Computed values

DFT (r2SCAN) predicts that Mg2Ir3Ge2 (R-3m) has a density of states at the Fermi level with spin-orbit coupling of 0.44 per eV per atom.